According to DFT (r2SCAN), BiRhMg (F-43m, cubic) has a bulk modulus B0 of 92 GPa.
According to DFT (r2SCAN), ZnAg6Sb (P4/mmm, tetragonal) has a bulk modulus B0 of 93 GPa.
According to DFT (r2SCAN), Al6Cu3Co (P-3m1, trigonal) has a bulk modulus B0 of 128 GPa.
At the DFT (r2SCAN) level, SnRh6W (P4/mmm, tetragonal) shows a bulk modulus B0 of 255 GPa.
At the DFT (PBEsol) level, Ti4SiC2As (P-6m2, hexagonal) shows a bulk modulus B0 of 178 GPa.
According to r2SCAN+U, IrPtMnO6 (P-31c, trigonal) has a bulk modulus B0 of 106 GPa.
At the r2SCAN+rVV10 level, Sn3Te2S2 (C2/m, monoclinic) shows a bulk modulus B0 of 36 GPa.
According to DFT (r2SCAN), TaV2Mo2 (R-3m) has a bulk modulus B0 of 224 GPa.
At the PET-OMAD-S (machine-learned potential) level, Sb2As5P5 (Pm, monoclinic) (periodic 1/1 multilayer) shows a bulk modulus B0 of 38 GPa.
At the PET-MAD-S 1.6 (machine-learned potential) level, KRbP6 (P4/nbm, tetragonal) shows a bulk modulus B0 of 9 GPa.
At the r2SCAN+U level, trirutile-type Fe2LiF6 shows a bulk modulus B0 of 88 GPa.
According to r2SCAN+rVV10, K2PS5 (P-1) has a bulk modulus B0 of 18 GPa.
According to DFT (r2SCAN), Ta2CaLi2O7 (I4/mmm, tetragonal) has a bulk modulus B0 of 122 GPa.
According to optB88-vdW, CdZnCa8Ba2 (I4/mmm, tetragonal) has a bulk modulus B0 of 18 GPa.
At the r2SCAN+U level, Mo7P6O24 (P-1, triclinic) shows a bulk modulus B0 of 127 GPa.
According to DFT (r2SCAN), Ag3BiCd2O6 (C2/m) has a bulk modulus B0 of 103 GPa.
According to r2SCAN+rVV10, C24H22N4O6 (P-1, triclinic) has a bulk modulus B0 of 17 GPa.
At the r2SCAN+rVV10 level, Zr5Cs4O12 (P63/mmc, hexagonal) shows a bulk modulus B0 of 83 GPa.
At the DFT (r2SCAN) level, Sc11Ni4Al9 (Cmmm) shows a bulk modulus B0 of 92 GPa.
According to MACE-MPA-0 (machine-learned potential), CuSrSi3 (I4mm, tetragonal) has a bulk modulus B0 of 81 GPa.
According to DFT (PBEsol), Zn2Ru2La3P (I4/mmm, tetragonal) has a bulk modulus B0 of 74 GPa.
At the DFT (r2SCAN) level, Ga5NiSc (P4/mmm, tetragonal) shows a bulk modulus B0 of 98 GPa.
According to DFT (r2SCAN), Ga4Co2La3 (C2/m, monoclinic) has a bulk modulus B0 of 63 GPa.
According to DFT (r2SCAN), GaAu5Ag (P4/mmm, tetragonal) has a bulk modulus B0 of 128 GPa.